IrMn2N [P-6m2, No. 187] by PBEsol+DMFT -> largest screened d-shell local moment in the paramagnetic phase 0.665 μ_B, instantaneous d-shell moment (maximum over sites) 2.141 μ_B, quasiparticle mass renormalization 1.659
β-Ta2N (10-10) deposited on rhombohedral Ga2O3 (01-12) by r2SCAN+rVV10 -> minimum atom–atom distance between film and substrate 2.03 Å, interfacial dipole shift 0.208 eV
CoLa6Te2 [P31m, No. 157], substitutional barium impurity at the lanthanum site (13-fold site), 1 in 18 by MS-B86bl -> N(E) within ~0.4 eV of EF 1.056 states/eV per atom
InPd2Y2 [C2/c, No. 15] by r²SCAN -> mean atomic volume 22.0 Å³/atom
Cl3CoCuI [P1, No. 1] by PET-OMat-S (machine-learned potential) -> ΔHf -0.62 eV atom⁻¹
RhY2Zn3 [Cm, No. 8] by r²SCAN -> Re(ε) at 633 nm -8.2, ε″(633 nm) 17
CeNORb [R3m, No. 160] by r²SCAN -> energy above the convex hull 14 meV/atom, cohesive energy per atom 4.98 eV atom⁻¹, density 5.65 g/cm³
Se2Si [I-42d, No. 122], at 3 GPa by r²SCAN -> relative volume variation -9.654 %
Pd (111) on A-type sesquioxide-type La2O3 (0001) by r2SCAN+rVV10 -> interlayer distance at the interface 2.23 Å
zinc-blende SZn, substitutional copper impurity at the zinc site by HSE06 (remark: further charges may be stable) -> zero-phonon line for electron capture in charge state 0 2.31 eV, dFC (electron capture, initial charge state 0) 0.26 eV, average phonon energy for electron capture in charge state 0 33 meV, Huang–Rhys factor (lower bound) for electron capture in the 0 charge state 7.7, classical electron capture barrier for charge state 0 4.11 eV, luminescence band maximum for radiative capture of an electron by the defect with charge 0 2.05 eV
AsCaOSc [Pmma, No. 51], substitutional phosphorus impurity at the oxygen site, 1 in 8 by r2SCAN+D3(BJ)-ATM -> substitution energy 6.97 eV
AgAuBa4 [P4/mmm, No. 123] by r²SCAN -> computed electronic band gap 0.00 eV
CoFe8O16Zn3 [P-4m2, No. 115] by HSE06 -> max abs(m) in Fe atomic spheres 4.06 μ_B, max abs(m) in Co atomic spheres 2.46 μ_B, max abs(m) in O atomic spheres 0.30 μ_B
Zn(IO3)(OH) [Cc] by HSE06 -> computed Eg (direct) 5.21 eV, computed E_gap with SO coupling 4.88 eV, computed minimum direct band gap with spin-orbit coupling 5.08 eV
InMn [P6/mmm, No. 191], +2% uniaxial strain along [11-20], other dimensions held by optB86b-vdW -> computed electronic band gap 0.00 eV
Fr2Te [P63/mmc, No. 194], (10-10) facet by r2SCAN+rVV10 -> surface ionization potential (IP) 2.64 eV
BaRh6Bi4 [P-6m2] by r²SCAN -> ωp 2.83 eV, Fermi velocity vF (rms) 3.51 ×10⁵ m/s, ρ0 × λ 24.0 ×10⁻¹⁶ Ω m², smallest principal plasma frequency 2.72 eV, plasma frequency along the direction where it is highest 3.02 eV, ρ0λ along the best axis 21.7 ×10⁻¹⁶ Ω m²
Cs2Na2NpTe4 [C2/m, No. 12] by r2SCAN+rVV10 -> average net Bader charge per Cs atom 0.77 e, average net Bader charge per Na atom 0.80 e, average net Bader charge per Np atom 1.74 e, average net Bader charge per Te atom -1.22 e
IrSe3Y4 [Cmmm, No. 65] by TM -> N(E) within ~0.2 eV of EF 0.656 states/eV per atom
BiSi2Ti5 [I4/mcm, No. 140] by r²SCAN -> ωp 2.35 eV, Fermi velocity vF (rms) 2.06 ×10⁵ m/s, ρ0 × λ 19.7 ×10⁻¹⁶ Ω m², smallest principal plasma frequency 2.14 eV, plasma frequency along the direction where it is highest 2.72 eV, ρ0λ along the best axis 14.0 ×10⁻¹⁶ Ω m²
Cu3Ir [C2/m, No. 12], +2% biaxial strain in the (001) plane, other dimensions held by r²SCAN (remark: doubtful) -> strain-induced change in total energy 12.73 meV/atom
As2Hg [P-3m1, No. 164], (0001) facet, terminated by a half-occupied layer of Hg, with As beneath by r2SCAN+rVV10 -> outward relaxation of surface Hg atoms relative to the slab center -0.12 Å
AgAlMg2S4 [I-42m, No. 121] by r²SCAN -> vibrational contribution to the free energy at 50 K 44 meV/atom, vibrational contribution to the free energy at 100 K 41 meV/atom, vibrational contribution to the free energy at 200 K 25 meV/atom, vibrational contribution to the free energy at 298 K 1 meV/atom, vibrational contribution to the free energy at 600 K -115 meV/atom, vibrational contribution to the free energy at 1000 K -327 meV/atom
C13H8CuN4O6 [P-1, No. 2] by r2SCAN+rVV10 -> principal EFG component Vzz at the Cu site -13.1 ×10²¹ V/m², asymmetry parameter η of the Cu EFG tensor 0.23, modulus of the copper nuclear quadrupole coupling e²Qq/h 69.6 MHz, highest ν_NQR(Cu) 35.1 MHz